Calculated properties

formula & space group & method & result \\
\hline
Ag$_2$La$_3$ & P4/mmm & r2SCAN & energy above hull 4 meV/atom; cohesive energy 3.72 eV/atom; states at Fermi level 0.91 per eV per atom; unenhanced Sommerfeld coefficient 10.65 mJ/(mol K²); density 7.02 g/cm³ \\
Sn$_5$Ni$_{10}$P$_3$ & P$\bar{1}$ & r2SCAN & energy above hull 0.0 meV/atom; cohesive energy 4.43 eV/atom; states at Fermi level 0.39 per eV per atom; unenhanced Sommerfeld coefficient 16.6 mJ/(mol K²); density 8.22 g/cm³; formation energy with spin-orbit coupling -0.369 eV/atom \\
Pt$_4$BaB & Pnma & r2SCAN & energy above hull 0.0 meV/atom; cohesive energy 5.81 eV/atom; states at Fermi level 0.24 per eV per atom; unenhanced Sommerfeld coefficient 3.42 mJ/(mol K²); density 14.68 g/cm³; formation energy with spin-orbit coupling -0.614 eV/atom \\
Sn$_4$Pb$_3$S$_8$ & C2/m & r2SCAN+rVV10 & energy above hull 76 meV/atom; cohesive energy 3.70 eV/atom; states at Fermi level 0.019 per eV per atom; unenhanced Sommerfeld coefficient 0.6 mJ/(mol K²); density 5.68 g/cm³; formation energy with spin-orbit coupling -0.459 eV/atom \\
AuTi & P4/mmm & r2SCAN & energy above hull 47 meV/atom; cohesive energy 4.48 eV/atom; states at Fermi level 0.75 per eV per atom; unenhanced Sommerfeld coefficient 3.52 mJ/(mol K²); density 12.02 g/cm³; formation energy with spin-orbit coupling -0.471 eV/atom \\
Ni3AsSe & Pmc21 & r2SCAN & energy above hull 49 meV/atom; cohesive energy 4.11 eV/atom; states at Fermi level 0.74 per eV per atom; unenhanced Sommerfeld coefficient 8.70 mJ/(mol K²); density 7.42 g/cm³ \\
AlPtNb$_2$ & P4/mmm & r2SCAN & energy above hull 80 meV/atom; cohesive energy 6.11 eV/atom; states at Fermi level 0.67 per eV per atom; unenhanced Sommerfeld coefficient 6.32 mJ/(mol K²); density 10.38 g/cm³; formation energy with spin-orbit coupling -0.579 eV/atom \\
Al$_9$Fe$_3$Y$_2$ & Cmcm & r2SCAN & energy above hull 59 meV/atom; cohesive energy 4.26 eV/atom; states at Fermi level 0.48 per eV per atom; unenhanced Sommerfeld coefficient 16.0 mJ/(mol K²); density 4.30 g/cm³ \\